Simulation summary

| compound | space group | theory | result |
|---|---|---|---|
| monoclinic LuSc$_{3}$O$_{6}$ | P2$_{1}$/m, no. 11 | r²SCAN | unit cell volume (20 atoms) 231.6 Å³ |
| tetragonal RuCuNb$_{2}$ | P4/mmm, no. 123 | r²SCAN | volume of the conventional unit cell (Z = 1) 61.79 Å³ |
| Chevrel Mo$_{3}$Se$_{4}$ | - | r2SCAN+rVV10 | volume of the unit cell (hexagonal axes) 897.5 Å³; number of atoms in the cell 42 |
| orthorhombic LaRhSi$_{2}$ | Cmcm, no. 63 | r²SCAN | volume of the unit cell 308.9 Å³; number of formula units Z 4 |
| Cu2SiO3 | Cmc21 | PBE | cell volume 301.6 Å³; number of atoms in the cell 24; volume per atom 12.57 Å³ |
| TaNbO5 | Pmc21 | PBEsol | cell volume V (14 atoms) 242.1 Å³; volume per atom 17.29 Å³ |
| orthorhombic Ti$_{3}$O | Fddd, no. 70 | PBEsol | cell volume V 842.2 Å³; number of formula units Z 16; volume per atom 13.16 Å³ |
| cubic PdAu | Pm-3m, no. 221 | PBE | cell volume V 33.34 Å³; number of atoms in the cell 2 |
| tetragonal copper dialuminide | I4/mmm, no. 139 | PET-OMat-S (machine-learned potential) | cell volume V 87.01 Å³; number of formula units Z 2 |
| tetragonal Al$_{2}$ScInN$_{4}$ | I-4m2, no. 119 | PBEsol | unit cell volume (16 atoms) 163.8 Å³; volume per atom 10.24 Å³ |
| cubic TaW$_{2}$Al | Fm-3m, no. 225 | r²SCAN | unit cell volume 257.8 Å³; number of formula units Z 4 |
| orthorhombic strontium dihydride | - | PBE+D3 | unit cell volume (12 atoms) 172.1 Å³; volume per atom 14.34 Å³ |
| orthorhombic Ti$_{3}$B$_{3}$N | Cmcm, no. 63 | r2SCAN+D3(BJ)-ATM | unit cell volume (Z = 4) 261.4 Å³; volume per atom 9.337 Å³ |
| TaWMoAs2P | Cm | SevenNet-l3i5 (machine-learned potential) | conventional cell volume 393.1 Å³; number of atoms in the cell 24 |
| B33 ZrNi | Cmcm | PET-OMat-S (machine-learned potential) | unit cell volume (8 atoms) 133.5 Å³ |
| hexagonal Zr$_{9}$C | P6$_{3}$22, no. 182 | r²SCAN | unit cell volume 438.2 Å³; number of formula units Z 2 |
| Sc2TiGeO7 | Cm | LDA | volume of the unit cell 270.7 Å³; number of atoms in the cell 22 |
| hexagonal K$_{3}$B$_{2}$Ta$_{3}$O$_{12}$ | P-62m, no. 189 | MACE-MPA-0 (machine-learned potential) | unit cell volume 270.0 Å³; number of formula units Z 1 |
| Ir2Si | Fm-3m | HSE06 | cell volume V 174.9 Å³; number of formula units Z 4 |
| Sr3Zn2Sn2 | Immm | PBEsol | unit cell volume (14 atoms) 420.0 Å³; volume per atom 30.00 Å³ |
| monoclinic Sc$_{4}$AlGaN$_{6}$ | C2/m, no. 12 | PBEsol | unit cell volume 251.0 Å³; number of atoms in the cell 24 |
| monoclinic GeSi$_{2}$O$_{6}$ | C2, no. 5 | rigid-ion Morse (force field) | unit cell volume (Z = 2) 247.4 Å³; volume per atom 13.74 Å³ |
| rhombohedral Ba$_{2}$AgO$_{2}$F | R-3m, no. 166 | SevenNet-0+D3(BJ) (machine-learned potential) | unit cell volume (hexagonal axes) 420.8 Å³; number of atoms in the cell 18 |
| B2NP | P-4m2 | r²SCAN | unit cell volume 68.84 Å³; number of formula units Z 2 |